First-principles data

[PBEsol + spin-orbit coupling] YTiPt₆ (P4/mmm, tetragonal): phonon energy ħω below which 50% of the resistivity ρ(77 K) arises = 13 meV